* Hf2N2Se (space group Immm): PBEsol formation enthalpy -1.67 eV atom⁻¹
* AsNiO3 (space group Pnma): PBEsol (remark: not the ground state; doubtful) formation enthalpy -0.96 eV atom⁻¹
* ScHf2N3 (space group P-3m1): r2SCAN formation enthalpy -2.04 eV atom⁻¹
* C12H12F8I2N2 (space group P21/c): r2SCAN+rVV10 formation enthalpy -0.52 eV atom⁻¹
* TiNi2Ge2 (space group I4/mmm): r2SCAN-L (remark: doubtful: it includes the strain energy of another functional's geometry) formation enthalpy -0.31 eV atom⁻¹
* K2H2Se (space group C2/c): r2SCAN formation enthalpy -0.78 eV atom⁻¹
* BaGa4Al3 (space group P4/mmm): r2SCAN formation enthalpy -0.25 eV atom⁻¹
* MnFeAuC (space group P2/m): r2SCAN+rVV10 (remark: doubtful: it includes the strain energy of another functional's geometry) formation enthalpy 0.01 eV atom⁻¹
* La3ScSb5 (space group P63/mcm): r2SCAN+rVV10 formation enthalpy -1.28 eV atom⁻¹
* TaRu5Al4 (space group P4/mmm): BEEF-vdW formation enthalpy -0.67 eV atom⁻¹
* wurtzite-stannite Ag2ZnSiS4: SCAN (remark: doubtful: it includes the strain energy of another functional's geometry) formation enthalpy -0.59 eV atom⁻¹
* Rb3WH7 (space group Fmm2): r2SCAN formation enthalpy -0.19 eV atom⁻¹
* TaRuSi (space group Pnma): LDA (remark: doubtful: it includes the strain energy of another functional's geometry) formation enthalpy -0.67 eV atom⁻¹
* K4BaPu3O12 (space group Im-3m): r2SCAN formation enthalpy -2.60 eV atom⁻¹
* TiCo3Ir2Al2 (space group P-4m2): r2SCAN formation enthalpy -0.63 eV atom⁻¹
* Ca2Rh4GeP3 (space group P-4m2): r2SCAN formation enthalpy -0.96 eV atom⁻¹
* Ba3Sr2Ti5O15 (space group C2/m): vdW-DF3-opt2 formation enthalpy -3.39 eV atom⁻¹
* Au2InSb (space group R-3m): r2SCAN formation enthalpy -0.10 eV atom⁻¹
* jalpaite Ag3CuS2: RPBE formation enthalpy -0.05 eV atom⁻¹
* AgAuIn2S4 (space group P2221): PBEsol formation enthalpy -0.36 eV atom⁻¹
* Ba3Pd7Ag2 (space group R-3m): r2SCAN formation enthalpy -0.53 eV atom⁻¹
* Mg2PbGeN4 (space group Pmn21): PET-OMat-S (machine-learned potential) formation enthalpy -0.28 eV atom⁻¹
* CdAl2SiN4 (space group Cmc21): HSE06 formation enthalpy -0.96 eV atom⁻¹
* RbBiZnS3 (space group P21/m): r2SCAN+rVV10 formation enthalpy -0.91 eV atom⁻¹
* Sr2Ir3PdSb4 (space group P-4m2): r2SCAN formation enthalpy -0.66 eV atom⁻¹
* AgBSe2 (space group C2/c): LDA (remark: doubtful: it includes the strain energy of another functional's geometry) formation enthalpy 0.01 eV atom⁻¹
* In3GaBi4 (space group R-3m): r2SCAN formation enthalpy 0.06 eV atom⁻¹
* CsHo2Te3 (space group P63/mmc): r2SCAN formation enthalpy -1.59 eV atom⁻¹
* C4H12FeN10S4 (space group P-1): r2SCAN+rVV10 formation enthalpy -0.06 eV atom⁻¹
* RbNbO3 (space group R3m): r2SCAN formation enthalpy -2.71 eV atom⁻¹
* Nb4GaC2S (space group P-6m2): r2SCAN formation enthalpy -0.77 eV atom⁻¹
* TlAg2(CO3)2 (space group P-1): r2SCAN formation enthalpy -0.94 eV atom⁻¹